crystal, space group, method, result
TiMoSi2, "Pmn21, #31", DFT (r2SCAN), cell volume V 115.4 Å³; number of atoms in the cell 8; volume per atom 14.42 Å³
Ba2CaH6, Fm-3m, DFT (r2SCAN), volume of the conventional unit cell 613.1 Å³; number of atoms in the cell 36
MnFe3CoNi, "P4mm, #99", MACE-MPA-0 (machine-learned potential), conventional cell volume 67.94 Å³; number of atoms in the cell 6; volume per atom 11.32 Å³
PbSnPBi, "R3m, #160", DFT-LDA, volume of the conventional unit cell (hexagonal axes) 385.1 Å³; number of formula units Z 3
TlTaS3, Pnma, r2SCAN+rVV10, volume of the conventional unit cell 459.8 Å³; number of atoms in the cell 20; volume per atom 22.99 Å³
C6H12Te2, "P-1, #2", rVV10, volume of the unit cell (40 atoms) 455.4 Å³
PtCo3Si2, "Pmc21, #26", MACE-MPA-0 (machine-learned potential), unit cell volume (12 atoms) 140.7 Å³; volume per atom 11.72 Å³
CaCu2S2, "P-3m1, #164", DFT (r2SCAN), conventional cell volume 85.46 Å³; number of atoms in the cell 5; volume per atom 17.09 Å³
lanthanum mononitride (LaN), "P63/mmc, #194", DFT (r2SCAN), volume of the unit cell 73.59 Å³; number of formula units Z 2; volume per atom 18.40 Å³
CeBiOSe2, "P4/nmm, #129", DFT (r2SCAN), unit-cell volume 243.8 Å³; number of atoms in the cell 10
ordered CdSe0.75Te0.25, "P3m1, #156", DFT-LDA, unit cell volume (8 atoms) 232.1 Å³
ScAlTiO5, "Pbam, #55", DFT (r2SCAN), volume of the conventional unit cell 327.7 Å³; number of formula units Z 4